DFT results

HfPbO3 [Ima2]
functional: MACE-MPA-0 (machine-learned potential)
unit-cell volume (20 atoms): 316.6 Å³
volume per atom: 15.83 Å³

MgNi6Ga8 [R-3]
functional: DFT (PBEsol)
conventional cell volume (hexagonal axes, Z = 3): 617.8 Å³

CuSe3Br [Pmna]
functional: DFT (r2SCAN)
unit cell volume (20 atoms): 529.0 Å³

Si9C6N4 [Cm]
functional: DFT (PBE)
unit-cell volume: 406.6 Å³
number of formula units Z: 2
volume per atom: 10.70 Å³

MnAg2BaTe4 [I222]
functional: DFT (PBEsol)
unit cell volume: 468.7 Å³
number of formula units Z: 2
volume per atom: 29.29 Å³

Ga5Ni6LiO16 [C2]
functional: DFT (r2SCAN)
volume of the unit cell: 551.0 Å³
number of atoms in the cell: 56

Ta3ZrLaO11 [C2]
functional: DFT (r2SCAN)
unit cell volume: 856.3 Å³
number of atoms in the cell: 64
volume per atom: 13.38 Å³

Al2MgGeN4 [Pm]
functional: mBEEF
unit cell volume (Z = 1): 87.59 Å³
volume per atom: 10.95 Å³

Zn2CdAl2Se6 [P1]
functional: DFT (r2SCAN)
volume of the unit cell: 276.9 Å³
number of atoms in the cell: 11
volume per atom: 25.17 Å³

Zn2Ag4Si2S5O3 [P1]
functional: MACE-MPA-0+D3(BJ) (machine-learned potential)
unit cell volume: 279.6 Å³
number of formula units Z: 1

PtSrSb [P-6m2]
functional: PET-MAD-S 1.6 (machine-learned potential)
cell volume V (Z = 1): 80.77 Å³

Zn3CdS4 [Amm2]
functional: r2SCAN+D3(BJ)
cell volume: 330.0 Å³
number of formula units Z: 2
volume per atom: 20.63 Å³

Cs2Li2NbTe4 [C222]
functional: r2SCAN+rVV10
conventional cell volume (Z = 2): 652.7 Å³
volume per atom: 36.26 Å³

ordered Zr1.5Ti0.5Al [P-6m2]
functional: DFT (r2SCAN)
unit-cell volume: 117.3 Å³
number of atoms in the cell: 6

Sn2Ge3SSe4 [Cm]
functional: DFT-LDA
volume of the unit cell: 463.6 Å³
number of formula units Z: 2
volume per atom: 23.18 Å³

Cu3Te2S [Amm2]
functional: DFT (PBEsol)
unit cell volume: 249.7 Å³
number of formula units Z: 2